Crystal & Space group & Theory & Remark & Result & observed \\
\hline
Bi₄MgS₇ & #8 & r²SCAN+rVV10 & - & hull distance 18 meV/atom; E_coh 3.44 eV per atom; mass density 6.11 g/cm^3; ΔEf with SOC -0.537 eV per atom & - \\
monoclinic Pr₂SiO₄Te & - & r²SCAN & 4f levels left out & hull distance 6 meV/atom; mass density 5.86 g/cm^3; ΔEf with SOC -3.140 eV per atom & Pr2SiO4Te (α, orthorhombic): density = 6.449 g/cm³ (single crystal, calculated from X-ray cell) \\
KNaMnH₉ & #62 & r²SCAN & - & hull distance 0.0 meV/atom; E_coh 2.35 eV per atom; mass density 1.88 g/cm^3 & - \\
NaAlNb(PO₄)₃ & #161 & r²SCAN & - & hull distance 0.0 meV/atom; E_coh 5.77 eV per atom; mass density 3.12 g/cm^3 & - \\